Task: estimate the PBEsol result for MnFePtCo in P4mm (remark: doubtful).
Answer: unit cell volume (Z = 1) 49.68 Å³ and volume per atom 12.42 Å³

Task: estimate the r²SCAN result for BaPbO2 in Pm, no. 6.
Answer: unit cell volume (4 atoms) 79.88 Å³ and volume per atom 19.97 Å³

Task: estimate the r²SCAN result for Cs2KMoBr4Cl2 in I4/mmm, no. 139.
Answer: unit cell volume (20 atoms) 707.0 Å³

Task: estimate the r²SCAN result for MgTi5Co4 in P4/mmm, no. 123.
Answer: unit cell volume 146.0 Å³ and number of formula units Z 1

Q: What does r²SCAN give for cristobalite-like BPO4?
A: The unit cell volume (12 atoms) is 126.1 Å³ and the volume per atom is 10.51 Å³.

Q: What does r²SCAN give for ScSbSe3 in R3m?
A: The unit cell volume (hexagonal axes) is 395.4 Å³, the number of formula units Z is 3 and the volume per atom is 26.36 Å³.

Q: What does r²SCAN give for Y3ScGe3 in R3c, no. 161?
A: The unit cell volume (hexagonal axes, Z = 6) is 992.0 Å³.

Q: What does HSE06 give for ScNiGa in Imma, no. 74?
A: The unit cell volume (Z = 4) is 182.0 Å³ and the volume per atom is 15.17 Å³.

Q: What does r²SCAN give for orthorhombic LaInO3?
A: The unit cell volume is 282.1 Å³ and the number of formula units Z is 4.

Q: What does r²SCAN give for Hf2Au2In in P42/mnm?
A: The unit cell volume is 397.6 Å³ and the number of atoms in the cell is 20.

Q: What does MACE-MPA-0 (machine-learned potential) give for AgCu4 in C2/m, no. 12?
A: The unit cell volume is 132.9 Å³ and the number of atoms in the cell is 10.

Q: What does rVV10 give for NSe2 in Im-3?
A: The unit cell volume (36 atoms) is 849.3 Å³.